Formula	Symmetry	Theory	Result
C56H62Si2	P-1	rVV10	cell volume 1074 Å³; number of formula units Z 1; volume per atom 8.947 Å³
TiWTaC<sub>3</sub>	C2	PBEsol	cell volume 124.2 Å³; number of atoms in the cell 12
IrZn<sub>4</sub>	I4/m	r2SCAN	cell volume (10 atoms) 137.5 Å³; volume per atom 13.75 Å³
Sc2GaAl	Fm-3m	HSE06	cell volume 303.2 Å³; number of formula units Z 4; volume per atom 18.95 Å³
SnP	R3m	rev-vdW-DF2	cell volume (hexagonal axes, 12 atoms) 317.6 Å³
WMoP2Br2	P-6m2	rev-vdW-DF2	cell volume 114.5 Å³; number of formula units Z 1; volume per atom 19.09 Å³
Hf<sub>2</sub>TiNbN<sub>4</sub>	I-4m2	r2SCAN	cell volume (Z = 2) 174.8 Å³
Mo<sub>2</sub>TaWN<sub>2</sub>	P4mm	r2SCAN	cell volume 72.79 Å³; number of formula units Z 1; volume per atom 12.13 Å³
TiRh<sub>3</sub>	P6<sub>3</sub>/mmc	MACE-MPA-0 (machine-learned potential)	cell volume 113.7 Å³; number of atoms in the cell 8
In<sub>2</sub>BiSbTe<sub>4</sub>	P2/m	PBEsol	cell volume 251.8 Å³; number of atoms in the cell 8; volume per atom 31.47 Å³
Ti<sub>3</sub>Co<sub>6</sub>Ge<sub>2</sub>As	I4/mmm	r2SCAN	cell volume 294.5 Å³; number of atoms in the cell 24
CuAlGaS3Br	Cm	r2SCAN	cell volume 302.0 Å³; number of formula units Z 2